* VW [Pm-3m]: PBEsol cell volume 28.36 Å³, number of atoms in the cell 2
* NaLa2O3H [Immm]: WC cell volume (14 atoms) 189.6 Å³